First-principles data

## tetragonal Rb₂CaH₄(001) on a cubic barium stannate (100) substrate
r2SCAN+rVV10 with HSE06 band edges results
valence band offset E_v(Rb₂CaH₄) − E_v(BaSnO₃): -0.408 eV
conduction band offset E_c(Rb₂CaH₄) − E_c(BaSnO₃): 1.43 eV

## WTiO4 in P21212
GGA-PBEsol results
calculated band gap: 0.00 eV

## Sc₆IrP₂ in No. 189
r²SCAN results
R(450 nm): 33 %
R(550 nm): 39 %
R(633 nm): 52 %
R(650 nm): 54 %

## CuAuI₂ in No. 115
r²SCAN results
formation energy referenced to the F-43m phases of CuI and AuI: 5.231 meV/atom

## CsCa(NO2)3 in R3
r2SCAN + spin-orbit coupling results
energy separation of the spin-split valence bands: 4 meV
conduction-band spin splitting: 0.00 meV

## Cu3Au-type MnPd₃
r²SCAN results
calculated band gap: 0.00 eV

## monoclinic gallium(II) telluride in No. 12, tin incorporated on the tellurium sublattice (site 3 of 3), site fraction 1/18
LDA results
calculated width of the largest electronic gap close to E_F: 0.291 eV
calculated E_LUMO − E_HOMO: 0.000 eV
lab value: undoped GaTe (layered, C2/m): band gap = 1.8 eV (0 K)

## Pd₂HfGe₂ in No. 139
GGA-PBEsol results
softest optical mode frequency at q = 0 (negative if unstable): 56.73 cm⁻¹